With r²SCAN, we obtain for tetragonal CuSr2O4 (I4/mmm) a volume of the conventional unit cell of 181.4 Å³ and a number of atoms in the cell of 14.
With r²SCAN+rVV10+SOC, we obtain for CdAsS2Br (C2/m) a volume of the conventional unit cell of 466.7 Å³ and a number of atoms in the cell of 20.
With GGA-PBEsol, we obtain for hexagonal Ta4Sr2Ca5BaO18 (P-6) a volume of the conventional unit cell (30 atoms) of 444.1 Å³.
Calculations on B2 AlRu (Pm-3m) with GGA-PBE yield a volume of the conventional unit cell of 27.07 Å³ and a number of formula units Z of 1.
Calculations on monoclinic CdZn2Mg2O5 (Cm) with rev-vdW-DF2 yield a volume of the conventional unit cell (20 atoms) of 256.9 Å³ and a volume per atom of 12.85 Å³.
Calculations on monoclinic Sc3S4 (C2/m) with r²SCAN+rVV10 yield a volume of the conventional unit cell (56 atoms) of 1098 Å³ and a volume per atom of 19.61 Å³.
With rev-vdW-DF2, we obtain for TaSiC2 (P3m1) a volume of the conventional unit cell of 98.06 Å³ and a number of formula units Z of 2.
Calculations on Sn2Si3 (C2/m) with HSE yield a volume of the conventional unit cell of 504.9 Å³ and a number of atoms in the cell of 20.
With rev-vdW-DF2, we obtain for monoclinic Zr2HfSe3Te2S (Cm) a volume of the conventional unit cell (Z = 2) of 484.2 Å³ and a volume per atom of 26.90 Å³.
Calculations on orthorhombic SnPb2Se3 (Cmcm) with GGA-PBEsol yield a volume of the conventional unit cell of 664.6 Å³ and a number of formula units Z of 4.
Calculations on rhombohedral Au6Rb12O (R-3) with r²SCAN yield a volume of the conventional unit cell (hexagonal axes, 57 atoms) of 2565 Å³.
Calculations on KErO2 (R-3m) with SevenNet-l3i5 (machine-learned potential) yield a volume of the conventional unit cell (hexagonal axes, 12 atoms) of 192.8 Å³ and a volume per atom of 16.06 Å³.
With r²SCAN, we obtain for NbIr3Al2 (P4/mmm) a volume of the conventional unit cell of 85.40 Å³ and a number of atoms in the cell of 6.
With GGA-PBEsol, we obtain for monoclinic Zn2Ca3Sr4 (C2/m) a volume of the conventional unit cell (18 atoms) of 709.5 Å³.
With AM05, we obtain for rocksalt NbC a volume of the conventional unit cell of 88.05 Å³, a number of atoms in the cell of 8 and a volume per atom of 11.01 Å³.
With optB86b-vdW, we obtain for Fe2PtPd (P4/mmm) a volume of the conventional unit cell (Z = 1) of 54.22 Å³.
With PET-MAD-S 1.6 (machine-learned potential), we obtain for rhombohedral Zn4CdS5 (R3m) a volume of the conventional unit cell (hexagonal axes, 30 atoms) of 619.8 Å³.
With DFT-LDA, we obtain for rhombohedral PtNi (R-3m) a volume of the conventional unit cell (hexagonal axes) of 76.44 Å³ and a number of atoms in the cell of 6.
With GGA-PBE, we obtain for orthorhombic La2O3 (Pnma) a volume of the conventional unit cell (20 atoms) of 323.4 Å³.
Calculations on hexagonal Sc2Se (P63/mmc) with r²SCAN+rVV10 yield a volume of the conventional unit cell of 136.5 Å³ and a number of formula units Z of 2.
Calculations on Ni4Be8Si (I4/m) with r²SCAN yield a volume of the conventional unit cell of 227.2 Å³, a number of formula units Z of 2 and a volume per atom of 8.740 Å³.
Calculations on cubic Rh3Cr (Pm-3m) with PET-OMat-S (machine-learned potential) yield a volume of the conventional unit cell (4 atoms) of 54.39 Å³.
With r²SCAN, we obtain for YHfNbO6 (Pc) a volume of the conventional unit cell (Z = 2) of 218.5 Å³.
With GGA-PBEsol, we obtain for tetragonal Ga2MgSe4 (P-42m) a volume of the conventional unit cell of 174.8 Å³ and a number of formula units Z of 1.